[r2SCAN+rVV10] SbP5 (Cm): monolayer thickness between outermost atomic centers = 2.79 angstrom, interlayer spacing in the crystal = 5.51 angstrom, minimum interatomic separation between neighbouring layers = 3.44 angstrom
[r2SCAN+rVV10] SnVTe4 (C2/m): monolayer thickness between outermost atomic centers = 3.55 angstrom, interlayer spacing in the crystal = 6.43 angstrom, minimum interatomic separation between neighbouring layers = 3.81 angstrom
[r2SCAN+U+rVV10] NiRh₂F₁₂ (nickel rhodium fluoride) (P-1, no. 2): monolayer thickness between outermost atomic centers = 6.98 angstrom, interlayer spacing in the crystal = 7.93 angstrom, minimum interatomic separation between neighbouring layers = 2.78 angstrom
[r2SCAN+rVV10] Y8C3O (R-3m): monolayer thickness between outermost atomic centers = 2.78 angstrom, monolayer strain on release from the crystal = -1.2 %, interlayer spacing in the crystal = 5.98 angstrom, minimum interatomic separation between neighbouring layers = 3.85 angstrom